According to DFT (r2SCAN), Ir2NbZrSr (I-4m2, #119) has a reflectance (λ = 450 nm) of 43 %, a reflectance (λ = 550 nm) of 40 %, a reflectance (λ = 633 nm) of 42 % and a reflectance (λ = 650 nm) of 42 %.
At the DFT (r2SCAN) level, BiMg23La6 (Fm-3m, #225) shows a K0 of 40 GPa.
At the r2SCAN+rVV10 with HSE06 band edges level, Sn on As's site in As2SeS2 (P21/c) (site 4e at 0.29 0.67 0.98) shows a (+/0) charge transition level above the VBM of 0.31 eV, a donor ionization energy (+/0) of 1.49 eV, an acceptor ionization energy (0/−) of 0.75 eV and a (0/−) charge transition level below the CBM of 1.04 eV.
According to r2SCAN with HSE06 band edges, europium on the bismuth site in Bi2DyO4I (P4/mmm, #123) (remark: further charges may be stable) has a zero-phonon energy for hole capture at a centre of charge -1 of 1.62 eV, a relaxation energy E_rel (hole capture, initial charge -1) of 0.36 eV, a mean phonon energy of the q → q + 1 hole-capture transition with q = -1 of 48 meV, a Huang–Rhys factor (lower bound) for hole capture in the -1 charge state of 7.4, a classical barrier ΔEb for non-radiative hole capture in the -1 charge state of 1.12 eV and a PL band maximum ħω_max for radiative capture of a VBM hole in charge state -1 of 1.26 eV.
At the DFT (r2SCAN) level, CdAuO2 (P-1) shows a r2SCAN Boltzmann-transport lattice thermal conductivity κl along the best-conducting direction at 300 K of 11.96 W/(m·K).
According to DFT (r2SCAN), InCoY2 (P4/mmm, #123) has a mean Y Bader volume of 17.1 Å^3, a mean Co Bader volume of 25.4 Å^3 and a mean In Bader volume of 33.2 Å^3.
According to r2SCAN+U, Ta3CeO9 (C2/m, #12) has a computed electronic band gap of 1.07 eV.
At the DFT (r2SCAN) level, ZnNa2Si3O8 (P2_1, #4) shows an electron effective mass along [10−1] of 0.48 mₑ and an electron mass transverse to that direction of 0.49 mₑ.
According to hybrid DFT (HSE06), Hf on Zn's site in zinc-blende ZnSe (F-43m) (remark: further charges may be stable) has a (2+/+) charge transition level above the VBM of 1.75 eV and a (2+/+) charge transition level below the CBM of 0.67 eV.
At the WC level, Pt8IrMo (P4/m, #83) shows a near-Fermi-level density of states (DOS, window half-width ≈ 0.4 eV) of 0.988 states/eV per atom.
According to DFT (r2SCAN), In3Pt2Sc3 (P-62m, #189) has a ρ(300 K) of 29.8 μΩ·cm.
According to r2SCAN shifted to the HSE06 gap, Rb3Ba2NpO6 (C2/m) has an index of refraction at 589 nm for light polarized perpendicular to the ab-plane of 1.82, a refractive index along the a axis at 589 nm of 1.86 and an index of refraction for b-polarized light (589 nm) of 1.88.